F on S's site in Zn4Se3S (R3m) was studied in hybrid DFT (HSE06), where its transition level (+1/-1) above E_v equals 2.01 eV and its transition level (+1/-1) below E_c equals 0.46 eV.